At the r2SCAN meta-GGA level, the (110) face of tetragonal RhIrO$_4$ (P$\bar{4}$2$_1$m) shows a surface energy per unit area of 1.64 J/m^2.
According to SG4, the (100) face of tetragonal SrCaCr$_2$O$_8$ (I$\bar{4}$m2) (11.1 Å film) (remark: doubtful: it includes the strain energy of another functional's geometry) has a surface energy per unit area of 0.24 J/m^2.
According to r2SCAN meta-GGA, the (130) face of orthorhombic Nb$_3$SiC (Cmcm) has a surface energy per unit area of 1.95 J/m^2.
At the r2SCAN meta-GGA level, the (001) face of tetragonal BiZr$_2$O$_2$ (I4/mmm) (terminated by half a layer of Bi, with Zr beneath) shows a surface energy per unit area of 0.89 J/m^2.
According to GGA-PBEsol, the (10$\bar{1}$1) face of trigonal ScHfN (P3m1) has a surface energy per unit area of 1.65 J/m^2.
According to r2SCAN meta-GGA, the (112) face of orthorhombic ThTc$_2$SiC (Cmcm) has a surface energy per unit area of 1.82 J/m^2.
At the SevenNet-l3i5 (machine-learned potential) level, the (010) face of monoclinic BaI$_2$O$_6$ (C2/c) (7.9 Å film) shows a surface energy per unit area of 0.30 J/m^2.
According to r2SCAN meta-GGA, the (121) face of orthorhombic W$_2$Mo$_3$Si$_3$ (Ibam) has a surface energy per unit area of 2.49 J/m^2.
According to vdW-DF-cx, the (010) surface of HgZn4S3Se2 (Imm2) (7.9 Å film) has a surface energy per unit area of 0.57 J/m^2.
At the HSE06 hybrid DFT level, the (101) face of tetragonal Nb$_4$Sn$_3$ (I4/mmm) (3.5 Å film) (remark: doubtful: it includes the strain energy of another functional's geometry) shows a surface energy per unit area of 1.77 J/m^2.
At the r2SCAN meta-GGA level, the (100) surface of GeSi2C3 (Cmc21) shows a surface energy per unit area of 2.67 J/m^2.
According to r2SCAN meta-GGA, the (001) face of tetragonal CsTbTe$_4$ (P4/nbm) (remark: may be polar) has a surface energy per unit area of 0.55 J/m^2.